Calculated properties

B2 ErZn [Pm-3m] was studied in r²SCAN, where its mean Bader charge (Er) equals 1.37 e and its mean Bader charge (Zn) equals -1.37 e. Within r²SCAN+rVV10, K3Mn2PaSe6 [C2/m] is found to have a formation energy of -1.38 eV per atom. Within r²SCAN+U, CoFe3Rh8O16 [P-4m2] is found to have a magnetic moment of 0.04 μB per atom. SrPdNpS3 [#11] was studied in HSE06, where its calculated band gap equals 0.00 eV.